We ran r2SCAN on RbZnBe3F9 [P-6c2] and found that its energy spacing of the two uppermost valence bands is 0.00 eV.

When BaSrCa2Cl8 [P2/m] is calculated with r²SCAN+rVV10, the energy spacing of the two uppermost valence bands is 0.01 eV.

When C12H14N2O2 [P-1] is calculated with r²SCAN+rVV10, the energy spacing of the two uppermost valence bands is 0.38 eV.

We ran r²SCAN+rVV10 on Cs3NbPoS3 [R3m] and found that its energy spacing of the two uppermost valence bands is 0.00 eV.